Ga2OY4 in I4/mmm was studied in HSE06, where its volume of the unit cell equals 324.3 Å³ and its number of atoms in the cell equals 14.
Within r²SCAN, MoN6Th3 in Cmc21 is found to have a volume of the conventional unit cell of 644.0 Å³ and a number of formula units Z of 4.
Within PBE, monoclinic AgO is found to have a volume of the unit cell (Z = 4) of 114.5 Å³.
Within SevenNet-l3i5 (machine-learned potential), CGe4Pb4Sn in I-4m2 is found to have a unit-cell volume (20 atoms) of 593.2 Å³.
INaO6Sr2 in Fm-3m was studied in PBEsol, where its cell volume equals 530.9 Å³, its number of atoms in the cell equals 40 and its volume per atom equals 13.27 Å³.
Within PET-MAD-S 1.6 (machine-learned potential), PdSiS in Pca21 is found to have a conventional cell volume (Z = 4) of 199.0 Å³.
Within r²SCAN, Ag2NiZr in Pmmm is found to have a conventional cell volume (Z = 4) of 272.2 Å³ and a volume per atom of 17.01 Å³.
Within HSE06, Cu2Se3Si in Cc is found to have a conventional cell volume of 1009 Å³ and a number of formula units Z of 8.